When Ag3NiCl8 (C2/m) is calculated with r2SCAN+U+rVV10, the enthalpy of formation is -0.61 eV/atom. When NbHgO2 (P-6m2) is calculated with r2SCAN meta-GGA, the enthalpy of formation is -1.90 eV/atom.